Formula; Symmetry; experiment; Theory; Result
Rb3HfBiS2; Imm2; -; r2SCAN+rVV10; "density 4.51 g/cm³; cohesive energy 3.73 eV/atom"
Li8SiAs; P-3m1, #164; -; GGA-PBE; "density 1.67 g/cm³; energy above competing phases 10 meV/atom; cohesive energy 2.43 eV/atom; states at Fermi level 0.17 per eV per atom"
Pb2AcF7; I4/mmm, #139; -; r2SCAN+rVV10; "density 8.32 g/cm³; energy above competing phases 56 meV/atom; cohesive energy 4.97 eV/atom"
YNiC; P4/mmm, #123; -; r²SCAN; "density 5.79 g/cm³; energy above competing phases 97 meV/atom; cohesive energy 5.84 eV/atom; states at Fermi level 0.50 per eV per atom"
LiNi7; Fm-3m, #225; -; r²SCAN; "density 8.29 g/cm³; energy above competing phases 1 meV/atom; cohesive energy 4.27 eV/atom; states at Fermi level 0.89 per eV per atom"
CsSb3O4Br2; Amm2, #38; -; r²SCAN; "density 5.26 g/cm³; cohesive energy 3.58 eV/atom"
MgGa2As2Se2S2; P-3m1, #164; -; optB86b-vdW; "density 4.23 g/cm³; energy above competing phases 6 meV/atom"
Sr3Ga2P4; C2/c; density 3.931 g/cm³ (monoclinic, single crystal, 200 K, X-ray density); r²SCAN; "density 3.89 g/cm³; energy above competing phases -13 meV/atom; cohesive energy 3.79 eV/atom"